Computed values

* Ti8PtAg3 (P4/mmm): r²SCAN Ti 3d partial density of states at the Fermi level per eV per Ti atom 0.52, Pt 5d partial density of states at the Fermi level per eV per Pt atom 0.47, Ag 4d partial density of states at the Fermi level per eV per Ag atom 0.041
* Y2SnSi2 (P4/mbm, tetragonal): r²SCAN Y 4d partial density of states at the Fermi level per eV per Y atom 0.51, Sn 5s partial density of states at the Fermi level per eV per Sn atom 0.081, Sn 5p partial density of states at the Fermi level per eV per Sn atom 0.32, Si 3p partial density of states at the Fermi level per eV per Si atom 0.18
* CaGa3Ge (Cm, monoclinic): r²SCAN Ca 3d partial density of states at the Fermi level per eV per Ca atom 0.24, Ga 4s partial density of states at the Fermi level per eV per Ga atom 0.051, Ga 4p partial density of states at the Fermi level per eV per Ga atom 0.16, Ge 4s partial density of states at the Fermi level per eV per Ge atom 0.058, Ge 4p partial density of states at the Fermi level per eV per Ge atom 0.19
* Pd13Al5 (C2/m, monoclinic): r²SCAN Pd 4d partial density of states at the Fermi level per eV per Pd atom 0.18, Al 3p partial density of states at the Fermi level per eV per Al atom 0.22
* TaSeS (R3m, rhombohedral): r2SCAN+rVV10 Ta 5d partial density of states at the Fermi level per eV per Ta atom 1.14, Se 4p partial density of states at the Fermi level per eV per Se atom 0.12, S 3p partial density of states at the Fermi level per eV per S atom 0.21
* CsCdZnF6 (Imma, orthorhombic): r²SCAN Cd 4d partial density of states at the Fermi level per eV per Cd atom 0.13, Zn 3d partial density of states at the Fermi level per eV per Zn atom 0.51, F 2p partial density of states at the Fermi level per eV per F atom 0.26
* MnTi5Se10 (P-1, triclinic): r²SCAN Mn 3d partial density of states at the Fermi level per eV per Mn atom 0.15, Ti 3d partial density of states at the Fermi level per eV per Ti atom 0.92, Se 4p partial density of states at the Fermi level per eV per Se atom 0.075
* BaSrGa (I4mm, tetragonal): r2SCAN+rVV10 Ba 5d partial density of states at the Fermi level per eV per Ba atom 0.61, Sr 4d partial density of states at the Fermi level per eV per Sr atom 0.40, Ga 4s partial density of states at the Fermi level per eV per Ga atom 0.043, Ga 4p partial density of states at the Fermi level per eV per Ga atom 0.63
* La2NiAgZn (P21/m, monoclinic): r²SCAN La 5d partial density of states at the Fermi level per eV per La atom 1.25, La 4f partial density of states at the Fermi level per eV per La atom 0.13, Ni 3d partial density of states at the Fermi level per eV per Ni atom 0.32, Ag 4d partial density of states at the Fermi level per eV per Ag atom 0.051, Zn 3d partial density of states at the Fermi level per eV per Zn atom 0.008
* BaRh2Sn (Pmmn, orthorhombic): r²SCAN Ba 5d partial density of states at the Fermi level per eV per Ba atom 0.25, Rh 4d partial density of states at the Fermi level per eV per Rh atom 0.70, Sn 5s partial density of states at the Fermi level per eV per Sn atom 0.029, Sn 5p partial density of states at the Fermi level per eV per Sn atom 0.57
* Rb3NaZn2F9 (P-3m1, trigonal): r²SCAN Zn 3d partial density of states at the Fermi level per eV per Zn atom 0.48, F 2p partial density of states at the Fermi level per eV per F atom 0.26
* Tl4AgPu3S8 (R-3m): r2SCAN+rVV10 Tl 6s partial density of states at the Fermi level per eV per Tl atom 0.026, Tl 6p partial density of states at the Fermi level per eV per Tl atom 0.017, Ag 4d partial density of states at the Fermi level per eV per Ag atom 0.10, Pu 6d partial density of states at the Fermi level per eV per Pu atom 0.040, Pu 5f partial density of states at the Fermi level per eV per Pu atom 2.63, S 3p partial density of states at the Fermi level per eV per S atom 0.070
* Sc2ZrAu6 (C2/m, monoclinic): r²SCAN Sc 3d partial density of states at the Fermi level per eV per Sc atom 0.54, Zr 4d partial density of states at the Fermi level per eV per Zr atom 0.70, Au 5d partial density of states at the Fermi level per eV per Au atom 0.049
* Zr3Ir2AuAl3 (P-62m, hexagonal): r²SCAN Zr 4d partial density of states at the Fermi level per eV per Zr atom 0.39, Ir 5d partial density of states at the Fermi level per eV per Ir atom 0.38, Au 5d partial density of states at the Fermi level per eV per Au atom 0.042, Al 3p partial density of states at the Fermi level per eV per Al atom 0.21
* CaNi4Ga8 (I4/mmm, tetragonal): r²SCAN Ca 3d partial density of states at the Fermi level per eV per Ca atom 0.31, Ni 3d partial density of states at the Fermi level per eV per Ni atom 0.44, Ga 4s partial density of states at the Fermi level per eV per Ga atom 0.043, Ga 4p partial density of states at the Fermi level per eV per Ga atom 0.18
* YAl3Ge3 (R-3, rhombohedral): r²SCAN Y 4d partial density of states at the Fermi level per eV per Y atom 0.19, Al 3p partial density of states at the Fermi level per eV per Al atom 0.041, Ge 4s partial density of states at the Fermi level per eV per Ge atom 0.012, Ge 4p partial density of states at the Fermi level per eV per Ge atom 0.088
* Ba4Au3S (Pm, monoclinic): r²SCAN Ba 5d partial density of states at the Fermi level per eV per Ba atom 0.42, Au 5d partial density of states at the Fermi level per eV per Au atom 0.018, S 3p partial density of states at the Fermi level per eV per S atom 0.061
* YCoGa (C2/m): r²SCAN Y 4d partial density of states at the Fermi level per eV per Y atom 0.57, Co 3d partial density of states at the Fermi level per eV per Co atom 0.67, Ga 4s partial density of states at the Fermi level per eV per Ga atom 0.015, Ga 4p partial density of states at the Fermi level per eV per Ga atom 0.37
* Sc2Pt4InAl (P-3m1): r²SCAN Sc 3d partial density of states at the Fermi level per eV per Sc atom 0.73, Pt 5d partial density of states at the Fermi level per eV per Pt atom 0.22, In 5s partial density of states at the Fermi level per eV per In atom 0.042, In 5p partial density of states at the Fermi level per eV per In atom 0.81, Al 3p partial density of states at the Fermi level per eV per Al atom 0.77
* Y2RuAg (Fm-3m, cubic): r²SCAN Y 4d partial density of states at the Fermi level per eV per Y atom 0.56, Ru 4d partial density of states at the Fermi level per eV per Ru atom 0.42, Ag 4d partial density of states at the Fermi level per eV per Ag atom 0.062
* VAgAu6 (P4/mmm): r²SCAN V 3d partial density of states at the Fermi level per eV per V atom 2.44, Ag 4d partial density of states at the Fermi level per eV per Ag atom 0.034, Au 5d partial density of states at the Fermi level per eV per Au atom 0.17
* Y6CuS5 (C2/m): r²SCAN Y 4d partial density of states at the Fermi level per eV per Y atom 0.53, Cu 3d partial density of states at the Fermi level per eV per Cu atom 0.061, S 3p partial density of states at the Fermi level per eV per S atom 0.069
* AgAuZn6 (R-3): r²SCAN Ag 4d partial density of states at the Fermi level per eV per Ag atom 0.028, Au 5d partial density of states at the Fermi level per eV per Au atom 0.063, Zn 3d partial density of states at the Fermi level per eV per Zn atom 0.005
* Ba2Pt4AuGe3 (P-4m2, tetragonal): r²SCAN Ba 5d partial density of states at the Fermi level per eV per Ba atom 0.44, Pt 5d partial density of states at the Fermi level per eV per Pt atom 0.33, Au 5d partial density of states at the Fermi level per eV per Au atom 0.13, Ge 4s partial density of states at the Fermi level per eV per Ge atom 0.055, Ge 4p partial density of states at the Fermi level per eV per Ge atom 0.59